| Crystal | Space group | Functional | Vibrational entropy at 50 K [J/(mol K)] | Vibrational entropy at 100 K [J/(mol K)] | Vibrational entropy at 200 K [J/(mol K)] | Vibrational entropy at 298 K [J/(mol K)] | Vibrational entropy at 600 K [J/(mol K)] | Vibrational entropy at 1000 K [J/(mol K)] |
|---|---|---|---|---|---|---|---|---|
| EuSn | Cmcm | r²SCAN | 18.8 | 44.6 | 76.6 | 96.0 | 130.6 | 156.0 |